Simulation summary

Within r2SCAN, YCuZnGe2 [No. 119] is found to have a color coordinate L* of 76, an a* value of 0.00, a CIELAB b* of -1 and a C* (CIELAB color) of 1.
Within r2SCAN, MgRhAg [P3m1] is found to have a color coordinate L* of 79, an a* value of -1, a CIELAB b* of 3 and a C* (CIELAB color) of 4.
CaNi2Ga2 [I4/mmm] was studied in r2SCAN, where its color coordinate L* equals 79, its a* value equals 4, its CIELAB b* equals 4 and its C* (CIELAB color) equals 5.
Within r2SCAN, LaPdAl [No. 62] is found to have a color coordinate L* of 78, an a* value of -1, a CIELAB b* of 2 and a C* (CIELAB color) of 2.
NaCl-type NdSe was studied in r2SCAN+rVV10, where its color coordinate L* equals 81, its a* value equals 1, its CIELAB b* equals 70 and its C* (CIELAB color) equals 70.
Within r2SCAN, Ir3Pt [No. 123] is found to have a color coordinate L* of 90, an a* value of 0.00, a CIELAB b* of 1 and a C* (CIELAB color) of 1.
LaSnS [No. 129] was studied in r2SCAN+rVV10, where its color coordinate L* equals 66, its a* value equals 5, its CIELAB b* equals 2 and its C* (CIELAB color) equals 6.
W3Ni3C [Fd-3m] was studied in r2SCAN, where its color coordinate L* equals 82, its a* value equals 0.00, its CIELAB b* equals 5 and its C* (CIELAB color) equals 5.
Within r2SCAN, NbVW6 [No. 65] is found to have a color coordinate L* of 79, an a* value of 2, a CIELAB b* of 3 and a C* (CIELAB color) of 3.
V2Co2Pt [No. 127] was studied in r2SCAN, where its color coordinate L* equals 83, its a* value equals -1, its CIELAB b* equals -2 and its C* (CIELAB color) equals 2.
MgCoB [No. 129] was studied in r2SCAN, where its color coordinate L* equals 80, its a* value equals -3, its CIELAB b* equals 10 and its C* (CIELAB color) equals 10.
Within r2SCAN+rVV10, AgSbSe2 [No. 8] is found to have a color coordinate L* of 80, an a* value of -2, a CIELAB b* of 10 and a C* (CIELAB color) of 10.
Within r2SCAN, Sc6InAl5 [No. 71] is found to have a color coordinate L* of 82, an a* value of -1, a CIELAB b* of 5 and a C* (CIELAB color) of 5.
Within r2SCAN, omega-RhCu2Al7 is found to have a color coordinate L* of 83, an a* value of 1, a CIELAB b* of -3 and a C* (CIELAB color) of 3.
Hf3Zr2Pt2 [No. 12] was studied in r2SCAN, where its color coordinate L* equals 79, its a* value equals 1, its CIELAB b* equals 2 and its C* (CIELAB color) equals 2.
Sr2Pd4GeSi3 [No. 115] was studied in r2SCAN, where its color coordinate L* equals 86, its a* value equals -1, its CIELAB b* equals 12 and its C* (CIELAB color) equals 12.